[HSE06] K2CrOF5 in Cmcm: calculated least direct gap = 4.16 eV
[r2SCAN+U] chromium phosphate in Imma: calculated least direct gap = 2.92 eV
[HSE06] FeSb(P2O7)2 in Pna21: calculated least direct gap = 4.25 eV, calculated band gap with spin-orbit coupling = 4.21 eV
[HSE06] TiBaGe2O7 in C2: calculated least direct gap = 4.65 eV, calculated band gap with spin-orbit coupling = 4.54 eV
[GW (G0W0 from r2SCAN)] BaP8 in P-1: calculated least direct gap = 1.90 eV, quasiparticle weight at valence top = 0.75, quasiparticle weight at conduction bottom = 0.77, calculated band gap with spin-orbit coupling = 1.56 eV, calculated least direct gap with spin-orbit coupling = 1.90 eV
[HSE06] Ba2Te3O8 in C2/c: calculated least direct gap = 4.94 eV, calculated band gap with spin-orbit coupling = 4.92 eV, calculated least direct gap with spin-orbit coupling = 4.92 eV
[r2SCAN+U] RbMnN3O6 in R3: calculated least direct gap = 2.58 eV
[r2SCAN+rVV10] CuPrSrTe3 in Cmcm (remark: 4f levels left out): calculated least direct gap = 1.04 eV, calculated band gap with spin-orbit coupling = 0.57 eV, calculated least direct gap with spin-orbit coupling = 0.88 eV